VScTe₂O₈ in P2₁/c, no. 14, Zr_Sc / r2SCAN+rVV10 with HSE06 band edges (remark: further charges may be stable) / number of unpaired electrons in the +1 charge state 0.00 / number of unpaired electrons in the 0 charge state 1
C₁₀H₁₄ClMnN₅O₅ in P-1, no. 2 / r2SCAN+rVV10 / ⟨V_Bader⟩(Mn) 10.1 Å³ / ⟨V_Bader⟩(C) 10.0 Å³ / ⟨V_Bader⟩(O) 17.0 Å³ / ⟨V_Bader⟩(N) 12.1 Å³ / ⟨V_Bader⟩(H) 3.8 Å³ / ⟨V_Bader⟩(Cl) 32.1 Å³
Al₂Co₉Ta in P4/mmm, no. 123 / r²SCAN / magnitude of the Ta spin magnetic moment with spin-orbit coupling 0.22 μ_B / total ms (with SOC) 13.56 μB per formula unit
Tl₂ZnTa in P4/mmm, no. 123 / optB88-vdW / N(E) within ~0.2 eV of EF 0.655 states/eV per atom / average band velocity magnitude at EF 4.808 10⁵ m/s
Nb₃SiN in Cmcm, no. 63 / r²SCAN / bare plasma frequency ωpl 3.44 eV / root mean square (RMS) electron velocity on the Fermi surface 4.24 ×10⁵ m/s / resistivity–mean free path product (ρλ) 19.0 ×10⁻¹⁶ Ω m² / minimum plasma frequency 2.37 eV / maximum plasma energy ħω_p 4.63 eV / resistivity–mean free path product along the best axis 11.7 ×10⁻¹⁶ Ω m²
Y₃CBr₅ in P-1, no. 2 / r2SCAN+rVV10 / hole effective mass at 11° from the b axis 0.47 m₀ / hole effective mass at 22° from the normal to the ab plane 2.9 m₀ / hole effective mass at 8° from the normal to the bc plane 6.6 m₀
Pb₄CGe₃ in P-4m2, no. 115, +3% biaxial strain in the (001) plane, other dimensions held / r²SCAN / lowest optical-branch frequency at the BZ center (negative for an imaginary mode) 31.42 1/cm
BiYO₄ in P2/c, no. 13, Biᵢ / DD-RSH-CAM / trap level Et − Ev (5+/3+) 1.85 eV / trap depth Ec − Et (5+/3+) 1.19 eV / trap level Et − Ev (3+/+) 2.57 eV / trap depth Ec − Et (3+/+) 0.47 eV